Simulation summary

At the r2SCAN level, AgAu₂Ca₂ (space group Immm) shows an energy above hull of 22 meV/atom, a cohesive energy of 3.44 eV/atom, a states at Fermi level of 0.41 per eV per atom, an unenhanced Sommerfeld coefficient of 4.85 mJ/(mol K²), a density of 8.23 g/cm³ and a formation energy with spin-orbit coupling of -0.671 eV/atom. According to r2SCAN+U, CuFe₃O₁₂Sr₄ (space group Im-3m) has an energy above hull of 39 meV/atom, a states at Fermi level of 0.28 per eV per atom, an unenhanced Sommerfeld coefficient of 13.2 mJ/(mol K²) and a density of 5.68 g/cm³. According to r2SCAN+rVV10, BaAgTe2Se4 (space group I-42m) has an energy above hull of 53 meV/atom, a cohesive energy of 3.27 eV/atom, a states at Fermi level of 0.41 per eV per atom, an unenhanced Sommerfeld coefficient of 7.68 mJ/(mol K²), a density of 5.99 g/cm³ and a formation energy with spin-orbit coupling of -0.620 eV/atom. According to r2SCAN+rVV10, AsCs₂Pt (space group Amm2) has an energy above hull of 0.0 meV/atom, a cohesive energy of 3.22 eV/atom, a states at Fermi level of 0.31 per eV per atom, an unenhanced Sommerfeld coefficient of 2.92 mJ/(mol K²), a density of 6.34 g/cm³ and a formation energy with spin-orbit coupling of -0.513 eV/atom. At the r2SCAN level, Ca₂IrNi₄Sb₃ (space group P-4m2) shows an energy above hull of 80 meV/atom, a cohesive energy of 4.20 eV/atom, a states at Fermi level of 0.75 per eV per atom, an unenhanced Sommerfeld coefficient of 17.8 mJ/(mol K²), a density of 7.84 g/cm³ and a formation energy with spin-orbit coupling of -0.442 eV/atom. According to r2SCAN, CuIrMg₃Y₃Zn (space group P-6) has an energy above hull of 0.0 meV/atom, a cohesive energy of 3.76 eV/atom, a states at Fermi level of 0.88 per eV per atom, an unenhanced Sommerfeld coefficient of 18.72 mJ/(mol K²), a density of 5.65 g/cm³ and a formation energy with spin-orbit coupling of -0.426 eV/atom. According to r2SCAN, Cu₂SnZr₂ (space group P4/mbm) has an energy above hull of 44 meV/atom, a cohesive energy of 4.86 eV/atom, a states at Fermi level of 0.41 per eV per atom, an unenhanced Sommerfeld coefficient of 4.90 mJ/(mol K²), a density of 7.87 g/cm³ and a formation energy with spin-orbit coupling of -0.375 eV/atom. According to PBEsol+DMFT, CuMoPt₂ (space group Pmmm) has an electronic heat capacity coefficient γ of 7.412 mJ/(mol K²). According to r2SCAN, AuPt₃Sc₄ (space group R-3m) has an energy above hull of 13 meV/atom, a cohesive energy of 5.76 eV/atom, a states at Fermi level of 0.52 per eV per atom, an unenhanced Sommerfeld coefficient of 9.76 mJ/(mol K²), a density of 11.02 g/cm³ and a formation energy with spin-orbit coupling of -1.180 eV/atom. According to PBEsol+DMFT, O₆Pt₃Tc (space group Cmmm) ((010) biaxial strain, ε = +3%) has an electronic heat capacity coefficient γ of 6.39 mJ/(mol K²). At the r2SCAN level, Ti3PtBe8 (space group R3m) shows an energy above hull of 0.0 meV/atom, a cohesive energy of 4.59 eV/atom, a states at Fermi level of 0.31 per eV per atom, an unenhanced Sommerfeld coefficient of 8.6 mJ/(mol K²), a density of 5.37 g/cm³ and a formation energy with spin-orbit coupling of -0.409 eV/atom. At the r2SCAN level, Pd₃PtSb₂ (space group Cmc2₁) shows an energy above hull of 15 meV/atom, a cohesive energy of 4.27 eV/atom, a states at Fermi level of 0.23 per eV per atom, an unenhanced Sommerfeld coefficient of 3.24 mJ/(mol K²), a density of 11.79 g/cm³ and a formation energy with spin-orbit coupling of -0.407 eV/atom.